With r²SCAN, we obtain for Sr3HfZr2O9 [P4/mmm, #123] (+2% [001] uniaxial strain) a hole mass (harmonic mean over directions) of 1.317 m_e, an energy relative to the unstrained cell of 5.178 meV/atom and a uniaxial stress, positive in tension of 5.866 GPa.

Calculations on YAgTe2 [P-42_1m, #113] with r2SCAN+rVV10 yield a density of 6.40 g/cm³, an energy above competing phases of 2 meV/atom and a cohesive energy of 4.21 eV/atom. As measured, YAgTe2 (P-421m) has a density of 6.45 g/cm³ (tetragonal, AgGdTe2 type, X-ray).

With HSE06, we obtain for AuAlSe2 [I-42d, #122] a calculated least direct gap of 1.16 eV.

Calculations on ThSnI6 [P-31c] with r²SCAN yield a density of 5.09 g/cm³, an energy above competing phases of 28 meV/atom and a cohesive energy of 3.16 eV/atom.